{"compound": "glassy La2O3", "system": "Na dopant on a La site, averaged over sites", "method": "r²SCAN", "remark": "the same calculation in HSE06 failed its lab check; a learned potential made the glass", "transition level above valence band (0/-1) [eV]": 0.99, "transition level above valence band (-1/-2) [eV]": 0.34, "transition level above valence band (0/-2) [eV]": 0.66}